First-principles data

AmCu3SrBaO7 in Pmm2
functional: r2SCAN
unit cell volume (Z = 1): 169.9 Å³

monoclinic YK3F6
functional: r2SCAN
unit cell volume: 369.6 Å³
number of atoms in the cell: 20
volume per atom: 18.48 Å³